{"formula": "MnNb3(PO4)6", "sg": "P1", "xc": "r2SCAN+U", "elastic stiffness C24 [GPa]": 4.3, "elastic stiffness C25 [GPa]": 2.7, "elastic stiffness C26 [GPa]": 11.8, "elastic stiffness C34 [GPa]": 0.3, "elastic stiffness C35 [GPa]": 0.2, "elastic stiffness C36 [GPa]": 0.4}
{"formula": "Y2MnSe4", "sg": "Fd-3m", "xc": "r2SCAN+rVV10", "elastic stiffness C11 [GPa]": 79.4, "elastic stiffness C12 [GPa]": 49.9, "elastic stiffness C44 [GPa]": 25.9}
{"formula": "BaLa2WO7", "sg": "P21/c", "xc": "r²SCAN", "elastic stiffness C11 [GPa]": 138, "elastic stiffness C12 [GPa]": 73.0, "elastic stiffness C13 [GPa]": 78.3, "elastic stiffness C22 [GPa]": 174, "elastic stiffness C23 [GPa]": 69.3, "elastic stiffness C33 [GPa]": 202}
{"formula": "YPd2Sn", "sg": "P21/m", "xc": "r²SCAN", "elastic stiffness C11 [GPa]": 132, "elastic stiffness C12 [GPa]": 70.9, "elastic stiffness C13 [GPa]": 84.3, "elastic stiffness C22 [GPa]": 186, "elastic stiffness C23 [GPa]": 98.9, "elastic stiffness C33 [GPa]": 130}
{"formula": "Ca2LaSbN", "sg": "P4/mmm", "xc": "r²SCAN", "elastic stiffness C11 [GPa]": 119, "elastic stiffness C12 [GPa]": 42.1, "elastic stiffness C13 [GPa]": 36.2, "elastic stiffness C33 [GPa]": 146, "elastic stiffness C44 [GPa]": 40.5, "elastic stiffness C66 [GPa]": 59.3}
{"formula": "Sc3Pt4Zn", "sg": "P4/mmm", "xc": "r²SCAN", "elastic stiffness C11 [GPa]": 208, "elastic stiffness C12 [GPa]": 155, "elastic stiffness C13 [GPa]": 113, "elastic stiffness C33 [GPa]": 257, "elastic stiffness C44 [GPa]": 53.7, "elastic stiffness C66 [GPa]": 79.8}
{"formula": "NiPdSn", "sg": "P21/m", "xc": "r²SCAN", "elastic stiffness C44 [GPa]": 64.4, "elastic stiffness C55 [GPa]": 38.9, "elastic stiffness C66 [GPa]": 60.8, "elastic stiffness C15 [GPa]": -10.3, "elastic stiffness C25 [GPa]": -10.3, "elastic stiffness C35 [GPa]": -28.2}
{"formula": "As2O3", "sg": "P21", "xc": "r2SCAN+rVV10 and r2SCAN", "elastic stiffness C44 [GPa]": 8.7, "elastic stiffness C55 [GPa]": 12.1, "elastic stiffness C66 [GPa]": 25.8, "elastic stiffness C15 [GPa]": -5.3, "elastic stiffness C25 [GPa]": 2.4, "elastic stiffness C35 [GPa]": -3.2}